AuBa2Sr (Pnna) was studied in r2SCAN meta-GGA, where its unit cell volume equals 824.6 Å³ and its number of atoms in the cell equals 16. Within DFT (PBEsol), NbO8Ru3 (C2/m) is found to have a unit cell volume of 255.7 Å³ and a number of atoms in the cell of 24.